Calculated properties

La2Pd4Ge3Sb in P-4m2, 121Sb Mössbauer parameters / DFT (r2SCAN) / isomer shift against InSb (Sb) 0.52 mm/s / quadrupole coupling (Sb) 7.59 mm/s / field gradient Vzz (Sb) -17.3 ×10²¹ V/m² / field gradient's asymmetry (Sb) 0.00
GaRuSbO6 in P42nm, 121Sb Mössbauer parameters / DFT (r2SCAN) / isomer shift against InSb (Sb) 7.14 mm/s / quadrupole coupling (Sb) -2.59 mm/s / field gradient Vzz (Sb) 5.90 ×10²¹ V/m² / field gradient's asymmetry (Sb) 0.31
Nb6GaSb in Pm-3, 121Sb Mössbauer parameters / DFT (r2SCAN) / isomer shift against InSb (Sb) 3.24 mm/s / quadrupole coupling (Sb) 0.00 mm/s
TiSbS2 in C2/c, 121Sb Mössbauer parameters / DFT (r2SCAN) / isomer shift against InSb (Sb) -4.84 mm/s / quadrupole coupling (Sb) -12.64 mm/s / field gradient Vzz (Sb) 28.8 ×10²¹ V/m² / field gradient's asymmetry (Sb) 0.10
Ba6Bi3Sb in P21/c, 121Sb Mössbauer parameters / r²SCAN+rVV10 / isomer shift against InSb (Sb) 1.01 mm/s / quadrupole coupling (Sb) -3.50 mm/s / field gradient Vzz (Sb) 7.99 ×10²¹ V/m² / field gradient's asymmetry (Sb) 0.40
Pt2Sb in Aea2, 121Sb Mössbauer parameters / DFT (r2SCAN) / isomer shift against InSb (Sb) 0.21 mm/s / quadrupole coupling (Sb) -4.18 mm/s / field gradient Vzz (Sb) 9.54 ×10²¹ V/m² / field gradient's asymmetry (Sb) 0.71
Sb2TeS2 in R-3m, 121Sb Mössbauer parameters / r²SCAN+rVV10 / isomer shift against InSb (Sb) -7.13 mm/s / quadrupole coupling (Sb) 0.16 mm/s / field gradient Vzz (Sb) -0.37 ×10²¹ V/m² / field gradient's asymmetry (Sb) 0.00
YNi4Sb2 in P42/mnm, 121Sb Mössbauer spectrum / DFT (r2SCAN) / isomer shift against InSb (Sb) 2.55 mm/s / quadrupole coupling (Sb) -5.59 mm/s / field gradient Vzz (Sb) 12.7 ×10²¹ V/m² / field gradient's asymmetry (Sb) 0.69
Sr2Pd4In3Sb in P-4m2, 121Sb Mössbauer parameters / DFT (r2SCAN) / isomer shift against InSb (Sb) 0.67 mm/s / quadrupole coupling (Sb) 5.90 mm/s / field gradient Vzz (Sb) -13.4 ×10²¹ V/m² / field gradient's asymmetry (Sb) 0.00
Ba3Sb2O7 in I4/mmm, 121Sb Mössbauer parameters / DFT (r2SCAN) / isomer shift against InSb (Sb) -2.68 mm/s / quadrupole coupling (Sb) 3.11 mm/s / field gradient Vzz (Sb) -7.10 ×10²¹ V/m² / field gradient's asymmetry (Sb) 0.00